Computed values

| Formula | Space group | Case | Functional | Result |
|---|---|---|---|---|
| SnAu2F8 | P-1 | sheet, 1 layer | SevenNet-l3i5+D3(BJ) (machine-learned potential) | heat of formation -1.52 eV per atom |
| magnesium cobalt sulfide (MgCo2S4) | Fd-3m | at 300 K | r2SCAN meta-GGA | median MFP of heat-carrying phonons 110 nm; median group velocity vg of the heat carriers 3.5 km/s; median lifetime of heat-carrying phonons 30 ps |
| Ag3Cl10Rb4 | I4/mmm | - | r2SCAN+rVV10 | CIE 1976 lightness 37; CIELAB red-green coordinate a* 17; CIELAB b* 38; C*ab 42 |
| Al0.25Hf0.75B2 | P6/mmm | configurationally random alloy | r2SCAN meta-GGA | average Al–B nearest-neighbor distance 2.48 Å; average Hf–B nearest-neighbor distance 2.50 Å |